crystal  symmetry  functional  remark  result
BaPd5  P6/mmm  PBEsol  -  cell volume V (6 atoms) 112.1 Å³
InGaAl2N3Sb  Pm  r2SCAN  -  unit cell volume (Z = 1) 134.9 Å³; volume per atom 16.86 Å³
Cd2SnPbPSb3  P1  HISS  -  volume of the unit cell (Z = 1) 259.1 Å³
C3Si5  C2/c  GFN1-xTB (tight binding)  -  unit cell volume 437.5 Å³; number of formula units Z 4
Hf2NbZn  P4/mmm  rSCAN  -  conventional cell volume (4 atoms) 75.29 Å³
W3TaO8  P2/m  PBE  -  cell volume V (12 atoms) 137.2 Å³
4H-Si  P63/mmc  GFN1-xTB (tight binding)  -  cell volume V (8 atoms) 176.0 Å³
SnGe  P63mc  LDA  -  volume of the conventional unit cell 110.3 Å³; number of formula units Z 2
Li6Be3Si2Ge  Imm2  SevenNet-l3i5 (machine-learned potential)  -  volume of the conventional unit cell (24 atoms) 291.0 Å³
Zr2TiB6  R-3m  PBEsol  -  volume of the unit cell (hexagonal axes, 27 atoms) 258.6 Å³
FrCs2NbO4  I-42m  HSE06  -  unit-cell volume (16 atoms) 426.7 Å³
Sc2HfMn  P4/mmm  HSE06  doubtful  volume of the unit cell (Z = 1) 90.00 Å³; volume per atom 22.50 Å³
RuRh2CoAl4  P4mm  PBE  -  volume of the conventional unit cell (8 atoms) 104.6 Å³; volume per atom 13.07 Å³
La2Rh2Al  C2/c  PBEsol  -  unit cell volume 429.6 Å³; number of atoms in the cell 20
RbKZn2Sb2  P-3m1  PET-OMat-S (machine-learned potential)  -  volume of the unit cell (6 atoms) 201.5 Å³
Ca3SnH2  Cmcm  r2SCAN+rVV10  -  cell volume 519.8 Å³; number of atoms in the cell 24
NaTlNiCl6  P-31c  r2SCAN+U+rVV10  -  volume of the conventional unit cell (Z = 2) 428.0 Å³
Ni3Sn4  C2/m  r2SCAN  -  unit-cell volume 248.4 Å³; number of formula units Z 2
carbon dioxide  Fm-3m  LDA  -  volume of the unit cell 85.36 Å³; number of atoms in the cell 12
Pd3NiSi3Ge  Pm  PET-OMat-S (machine-learned potential)  -  unit cell volume 117.9 Å³; number of formula units Z 1; volume per atom 14.73 Å³
GeI4  C2/c  r2SCAN+D3(BJ)  -  volume of the unit cell (20 atoms) 862.9 Å³
Sr3WTe5  Pmmm  r2SCAN  -  cell volume 304.7 Å³; number of formula units Z 1
Cu7Ag  Fm-3m  PET-OMat-S (machine-learned potential)  -  unit cell volume (32 atoms) 403.3 Å³
double perovskite Cs2NaFeCl6  Fm-3m  B3LYP  -  cell volume V (Z = 4) 1191 Å³